tetragonal Al1 Co2 U2 [P4/mbm, #127], element: H by DFT (r2SCAN) -> calculated electronic band gap with the voids filled by H atoms 0.00 eV